Simulation summary

[DFT-PBE] Fe₂Co₄InSi (space group R3̄m) (remark: another spin order may be lower): magnetic moment per formula unit = 10.68 μB
[r2SCAN+rVV10] MgH2F4 (space group Pnnm): magnetic moment per formula unit = 0.00 μB